Simulation summary

formula; space group; method; E_f [eV/atom]; measured
orthorhombic ordered Sn0.4Si0.2Ge0.4; Imm2; hybrid DFT (HSE06); 0.1; -
rhombohedral CdCl2; R-3m; DFT (PBE); -1.1; formation enthalpy -391.5 kJ/mol (C19, 298.15 K)
monoclinic Ti5O2; C2/c; DFT (r2SCAN); -1.7; -
monoclinic Zr3N4; C2/m; DFT (r2SCAN); -1.8; -
orthorhombic Ta2MgSe2S2; Pnnm; PET-MAD-S 1.6+D3(BJ) (machine-learned potential); -1.3; -
hexagonal Cu2Co; P-62m; r2SCAN+rVV10; 0.3; -
hexagonal RuMnAs; P-62m; DFT (r2SCAN); -0.4; -
monoclinic BiLa4SbSe2; P2/m; r2SCAN+rVV10; -1.8; -
orthorhombic TiCu3F8; C222; r2SCAN+U; -2.3; -
4H-NbSe2; P-6m2; r2SCAN+rVV10; -1.0; -
cubic Co3La4GeC3; Pm-3n; DFT (r2SCAN); -0.3; -
tetragonal ScLa2Ca; P4/mmm; DFT (r2SCAN); 0.1; -